Computed values

At the DFT-r2SCAN level, BiIn$_2$IrO$_8$(010) [Cmmm, No. 65] (terminated by 2 O over BiIn$_2$IrO$_4$) shows a local moment on the iridium atoms nearest the surface of 0.78 μ_B. According to DFT-r2SCAN, a TmCo₄B(101̄1) slab [P6/mmm, No. 191] (terminated by half a layer of Tm over Co) (remark: 4f moments left out) has a local moment on the cobalt atoms nearest the surface of 1.90 μ_B.